With r2SCAN+rVV10, we obtain for Ti₃NbP₅ (P3̄m1) a calculated band gap of 0.00 eV.

Calculations on MgMnO₂ (P4/mmm) with GGA-PBEsol (remark: not the ground state) yield a net moment of 1.14 μB per atom.

Calculations on AgCuGa₂Te₂Se₂ (C2) with r2SCAN+rVV10 yield a bulk modulus of 59 GPa.

With r²SCAN, we obtain for Rb₄HFBr₂ (P2/m) a lowest optical phonon at the zone centre (negative if imaginary) of 37.42 cm⁻¹, a mean electronic relative permittivity of 2.432 and a long-wavelength refractive index (mean over directions) of 1.559.

With r²SCAN, we obtain for La₅Si₂As (I4/mcm) a shear modulus of 27.1 GPa, a Young's modulus of 69.8 GPa, a Poisson ratio of 0.29, a density of 6.06 g/cm³, a hydrostatic bulk modulus of 52.8 GPa and a universal anisotropy index of 0.39.

Calculations on Va_Ga[0] (site 1 of 3) in In₃Ga₃Al₂Sb₈ (Cm) (48-atom cell, chemical potentials of the pure elements) with GGA-PBEsol (remark: doubtful) yield a defect formation energy of 1.66 eV.

With r2SCAN+rVV10, we obtain for Nb₃Au(111)/gallium germanium telluride (0001) (remark: this method failed a lab check: work of separation) a work of separation of 1.91 J/m².

Calculations on LaScCS (R3m) with r²SCAN yield a hole mass (harmonic mean over directions) of 0.483 m_e.

With r2SCAN+U shifted to the HSE06 gap, we obtain for LiCeO2 (P21/c) a refractive index at long wavelengths of 1.99, an electronic permittivity of 3.97, a refractive index at 589 nm of 2.05, a birefringence at long wavelengths of 0.018, a birefringence at 589 nm of 0.042 and a Abbe number of 16.

With r²SCAN, we obtain for beta-BeO (600 K) a lattice thermal conductivity (a) of 58 W/(m K), a lattice thermal conductivity (b) of 58 W/(m K) and a lattice thermal conductivity (c) of 100 W/(m K).

Calculations on SbTe (P-3m1) with HSE06 + SOC yield a undoped Seebeck coefficient (a, 300 K) of 69 μV/K and a undoped Seebeck coefficient (a, 600 K) of 51 μV/K.

With r²SCAN, we obtain for the (110) facet of Gd₅Ir₂ (C2/c) (terminated by Gd over Ir) a work function of 2.98 eV.

Calculations on Sr₂AgZn₄In₃ (P4̄m2) with r²SCAN yield a unscreened plasma energy of free electrons of 5.11 eV, a least unscreened plasma energy over polarisations of 4.57 eV, a lowest plasmon of 10.88 eV, a plasmonic quality −ε1/ε2 at 633 nm of 0.39, a sunlight absorbed by an opaque piece of 34 % and a daylight through a 10 nm film of 26 %.

With r²SCAN, we obtain for BaAu₄Ge₁₂ (Im3̄) a mean Bader charge (Ba) of 1.31 e, a mean Bader charge (Au) of -0.78 e and a mean Bader charge (Ge) of 0.15 e.

Calculations on TaS₃ (P2₁/m) with HSE06 + SOC yield a undoped Seebeck coefficient with scattering by density of states (300 K) of -744 μV/K, a undoped Seebeck coefficient with scattering by density of states (600 K) of -394 μV/K and a undoped Seebeck coefficient with scattering by density of states (900 K) of -276 μV/K.

Calculations on Li3Ce3PuS8 (R-3m) with HSE yield a calculated band gap of 1.47 eV.